First-principles data

[PBE0] NaS (sodium disulfide) in Cmce, +2.25% shear strain between [100] and [010]: calculated band gap = 3.67 eV
[r²SCAN] Sc4PdPt2Zn in R-3m: superconducting temperature at other mu star (0.10) = 1.4 K, superconducting temperature at other mu star (0.16) = 0.55 K
[r²SCAN] Al8Pt in I4/mmm: plasma frequency = 7.81 eV, rms Fermi velocity = 9.56 ×10⁵ m/s, resistivity times mean free path = 8.19 ×10⁻¹⁶ Ω m², lowest plasma frequency = 7.17 eV, highest plasma frequency = 8.95 eV, resistivity times mean free path along best axis = 6.32 ×10⁻¹⁶ Ω m²
[r2SCAN+U] Co2Na2B12O21 in C2/c: hole mass (along b) = 24 m_e
[HSE06] C14H10Br2Cu2N4 in P2_1/c: calculated band gap = 1.72 eV
[r²SCAN] Sn3Pd2NiLa3 in P-62m: volume = 23.4 Å³ per atom
[RS-DDH] SnKS3 in P-1: calculated smallest direct gap = 3.119 eV
[r²SCAN] AlZr2Sc in Cmcm: field gradient Vzz (Sc) = -0.24 ×10²¹ V/m², field gradient's asymmetry (Sc) = 0.40, quadrupole coupling size (Sc) = 1.28 MHz, highest NQR line (Sc) = 0.270 MHz, field gradient Vzz (Zr) = 2.16 ×10²¹ V/m², field gradient's asymmetry (Zr) = 0.56
[Stillinger-Weber (force field)] ordered ZnSe0.5Te0.5 in P3m1: lowest optical phonon at the zone centre (negative if imaginary) = 76.24 cm⁻¹
[r²SCAN] Pt2ZrY(111) in Amm2: surface energy = 1.30 J/m²
[Meep, on r2SCAN] WMnB2 in Amm2: wire-grid extinction ratio at 365 nm = 27.2 dB, wire-grid transmittance at 365 nm = 65 %
[r2SCAN+U] NaCr2ThO8 in I-4m2: electrons per atom (filled shells, O 2p) = 4.7, band centre from the valence band top (filled shells, O 2p) = -4.17 eV